Calculated properties

With PBEsol, we obtain for TlWK₂F₆ (space group Fm3̄m, no. 225) a cell volume V (Z = 4) of 792.8 Å³.
Calculations on Ca₂CN₂H₂ (space group P3̄m1, no. 164) with PET-OMat-S (machine-learned potential) yield a cell volume V (Z = 1) of 98.99 Å³.
Calculations on Ag2CuSbSe4 (space group I-4) with r2SCAN+rVV10 yield a cell volume V (16 atoms) of 405.6 Å³.
With r²SCAN, we obtain for Ti₂HfCN (space group Imm2, no. 44) a cell volume V of 127.4 Å³, a number of atoms in the cell of 10 and a volume per atom of 12.74 Å³.
Calculations on WCrO6 (space group Amm2) with rev-vdW-DF2 yield a cell volume V of 217.3 Å³ and a number of atoms in the cell of 16.
With r²SCAN, we obtain for CaAg3O4 (space group Pm-3n) a cell volume V of 213.9 Å³, a number of formula units Z of 2 and a volume per atom of 13.37 Å³.
Calculations on GdMgAlO4 (space group P21/c) with r²SCAN yield a cell volume V of 577.9 Å³ and a number of formula units Z of 8.
With r2SCAN+rVV10, we obtain for Tl₄TeSe₅ (space group I4/m, no. 87) a cell volume V of 545.2 Å³ and a number of formula units Z of 2.
With r2SCAN+rVV10, we obtain for Bi₄Pt₃Te₂ (space group P31m, no. 157) a cell volume V (Z = 1) of 236.5 Å³.
With SG4, we obtain for Ti₂CO (space group I4₁/amd, no. 141) a cell volume V (16 atoms) of 155.9 Å³.
With r2SCAN+rVV10, we obtain for Pb₃Sn₃C₄Ge₂ (space group P3m1, no. 156) a cell volume V (Z = 1) of 256.3 Å³.
Calculations on SrSi (space group R3̄m, no. 166) with LDA yield a cell volume V (hexagonal axes) of 343.7 Å³ and a number of atoms in the cell of 12.
With vdW-DF3-opt2, we obtain for NaH₃Se₂O₆ (space group P2₁/c, no. 14) a cell volume V (24 atoms) of 277.2 Å³.
Calculations on ZnCN2 (space group I-42d) with PET-OMAD-S+D3(BJ) (machine-learned potential) yield a cell volume V of 404.4 Å³ and a number of atoms in the cell of 32.
Calculations on P (space group Pm-3m) with r2SCAN+D3(BJ) yield a cell volume V of 14.11 Å³ and a number of atoms in the cell of 1.
Calculations on Mo7C2 (space group P-3m1) with r²SCAN yield a cell volume V (9 atoms) of 123.0 Å³.